DFT results

formula, space group, theory, result
tetragonal BiOBr, P4/nmm, DFT (r2SCAN), volume of the conventional unit cell (Z = 2) 131.6 Å³; volume per atom 21.94 Å³
PbGa2PaBr8, P2/m, r2SCAN+rVV10, volume of the conventional unit cell (Z = 1) 425.8 Å³
Ta2NbC2Si, No. 107, DFT (r2SCAN), volume of the conventional unit cell 169.1 Å³; number of formula units Z 2
Sc2GaAlN4, No. 1, PET-MAD-S 1.6 (machine-learned potential), volume of the conventional unit cell 81.07 Å³; number of formula units Z 1